MgAu2Al (space group P63/mmc) | PBE | conventional cell volume 146.9 Å³ | number of atoms in the cell 8
tetragonal TaAgPtZn (space group I-4m2) | PBEsol | conventional cell volume (Z = 2) 125.1 Å³